Calculated properties

Formula & Symmetry & Method & Volume of the conventional unit cell (9 atoms) [Å³] & Volume per atom [Å³] \\
\hline
Ba2Zr2N5 & P4/mmm & DFT-PBEsol & 154.4 & 17.16 \\